Computed values

When the (001) face of monoclinic La3AsTe3 (P2_1/m, no. 11) is calculated with DFT (r2SCAN) (remark: on (001), O next to La, H to La and Te, at a higher saddle than the lowest, with the bond at 1.63 Å), the r2SCAN transition-state energy for H2O dissociation is 0.108 eV.
We ran DFT (PBEsol) on Ti2MoWCo6Pt6 (I-42m) and found that its magnetization M is 0.36 μB/atom.